compound  symmetry  theory  unit-cell volume (Z = 4) [Å³]
Cu$_{2}$Si  Fm-3m  LDA  158.8